Calculated properties

formula & symmetry & system & method & result \\
\hline
monoclinic Na$_2$ThUN$_4$ & No. 10 & - & r2SCAN & theoretical E$_{gap}$ 1.36 eV \\
LiTlS & P4/nmm & interstitial Li & HSE06 & (+/0) CTL above the VBM 1.51 eV; (+/0) CTL below the CBM 0.00 eV \\
rhombohedral Ba$_2$Mg$_{15}$Zn$_2$ & No. 166 & - & r2SCAN & unscreened free-electron (Drude) plasma energy 3.24 eV; unscreened plasma energy (minimum over polarisation directions) 3.02 eV; lowest plasmon energy ħω_pl 9.98 eV; localized surface plasmon resonance quality factor −ε$_1$/ε$_2$ at 633 nm 1.2; solar absorptance at zero transmittance 23 %; visible light transmittance of a 10 nm film 23 % \\
cubic Ra$_2$ScOsO$_6$ & No. 225 & - & r2SCAN & atomic volume 14.1 Å3/atom \\
orthorhombic Ru$_3$RhAl$_4$ & No. 47 & - & r2SCAN & atomic volume 13.2 Å3/atom \\
hexagonal CaLa$_5$Sn$_3$ & No. 193 & - & r2SCAN & largest atomic magnetic moment 0.62 μB; magnetic polarization J 0.14 T; abs(P(E$_F$)) 24 %; FM stabilisation energy against the most favourable competing order 15 meV per magnetic atom \\
MnPdPtIn & I-4m2 & - & r2SCAN & largest sphere-integrated spin magnetisation 4.20 μB \\
Mg5Al2 & Ibam & - & r2SCAN & ρλ figure of merit along the worst transport axis 16.0 ×10⁻¹⁶ Ω m² \\